{"formula": "Ca₂InN", "sg": "Cmcm", "xc": "r2SCAN+rVV10", "total spin moment [μB per formula unit]": 0.00}
{"formula": "Bi₄SeS₂", "sg": "R3̄m", "xc": "rev-vdW-DF2", "total spin moment [μB per formula unit]": 0.00}
{"formula": "Pr₂Sn₃Bi", "sg": "Amm2", "xc": "DFT (r2SCAN)", "remark": "4f moments left out", "total spin moment [μB per formula unit]": 0.00}
{"formula": "ScFeCo₅P₄", "sg": "Amm2", "xc": "DFT (r2SCAN)", "total spin moment [μB per formula unit]": 3.01}
{"formula": "BiBr₃", "sg": "C2/m", "xc": "r2SCAN+rVV10", "total spin moment [μB per formula unit]": 0.00}
{"formula": "TaNb2Cr3N6", "sg": "P31m", "xc": "DFT (r2SCAN)", "remark": "another spin order may be lower", "total spin moment [μB per formula unit]": 4.68}
{"formula": "CeCoZn", "sg": "Pnma", "xc": "DFT (r2SCAN)", "total spin moment [μB per formula unit]": 0.00}
{"formula": "FeGe₂SeTe₂", "sg": "C2/m", "xc": "DFT (PBEsol)", "remark": "doubtful: the cell's symmetry or starting geometry may have kept it from a lower structure", "total spin moment [μB per formula unit]": 0.00}
{"formula": "Na₃LiMo₂O₈", "sg": "R3̄m", "xc": "DFT (r2SCAN)", "total spin moment [μB per formula unit]": 0.00}
{"formula": "Rb2AlS2I", "sg": "Ama2", "xc": "HSEsol", "total spin moment [μB per formula unit]": 0.00}
{"formula": "PtNi₅", "sg": "P2/m", "xc": "optB88-vdW", "remark": "another spin order may be lower", "total spin moment [μB per formula unit]": 3.53}
{"formula": "Ti₂NbMo₂", "sg": "R3̄m", "xc": "DFT (r2SCAN)", "remark": "the magnetic order is undecided", "total spin moment [μB per formula unit]": 0.3}